{"formula": "monoclinic Mg2GaAs", "sg": "#8", "xc": "DFT-r2SCAN", "permittivity at 633 nm (ε1)": 11, "permittivity at 633 nm (ε2)": 15}
{"formula": "tetragonal ordered Ba0.5Ca0.5Te2", "sg": "#125", "xc": "DFT-HSE06", "static permittivity": 12.7}
{"formula": "cubic Ac2GaAlO6", "sg": "#225", "xc": "DFT-r2SCAN", "density [g/cm³]": 9.04, "energy above competing phases [meV/atom]": -2, "cohesive energy [eV/atom]": 6.33}
{"formula": "ScAl3N4", "sg": "Pm", "xc": "DFT-PBEsol", "volume [Å³ per atom]": 11.3}
{"formula": "tetragonal Sr2CuWO6", "sg": "#87", "xc": "DFT-r2SCAN", "mean electron mass [electron masses]": 2.40}
{"formula": "InNbMoO7", "sg": "P-3", "xc": "r2SCAN+rVV10", "net moment [μB per atom]": 0.00}
{"formula": "cubic Ti2MoIr", "sg": "#225", "xc": "BEEF-vdW", "calculated band gap [eV]": 0.00}
{"formula": "triclinic BiCuW2O8", "sg": "#2", "case": "p-type transport", "xc": "HSE06 with spin–orbit coupling", "Seebeck coefficient at 300 K (doping 1e+18 per cm³) [μV/K]": 697, "Seebeck coefficient at 300 K (doping 1e+19 per cm³) [μV/K]": 498, "Seebeck coefficient at 300 K (doping 1e+20 per cm³) [μV/K]": 301, "Seebeck coefficient at 300 K (doping 1e+21 per cm³) [μV/K]": 112}
{"formula": "S-phase MgCuAl2", "xc": "DFT-r2SCAN", "resistivity at 300 K (a) [μΩ cm]": 5.7, "resistivity at 300 K (b) [μΩ cm]": 8.9, "resistivity at 300 K (c) [μΩ cm]": 5.3}
{"formula": "orthorhombic CaTiO3", "sg": "#74", "case": "electron transport", "xc": "HSE06 with spin–orbit coupling", "Seebeck coefficient at 900 K (doping 1e+18 per cm³) [μV/K]": -755, "Seebeck coefficient at 900 K (doping 1e+19 per cm³) [μV/K]": -557, "Seebeck coefficient at 900 K (doping 1e+20 per cm³) [μV/K]": -361, "Seebeck coefficient at 900 K (doping 1e+21 per cm³) [μV/K]": -182}
{"formula": "tetragonal Li2BaBi2", "sg": "#139", "xc": "HSEsol", "calculated band gap [eV]": 0.00}
{"formula": "tetragonal Zr8Cu", "sg": "#139", "xc": "DFT-r2SCAN", "remark": "metallic, and in good metals electrons carry most of the heat", "bulk over shear modulus": 4.45, "longitudinal sound speed [km/s]": 4.21, "transverse sound speed [km/s]": 1.75, "mean sound speed [km/s]": 1.98, "Debye temperature [K]": 211, "minimum lattice thermal conductivity [W/(m K)]": 0.55}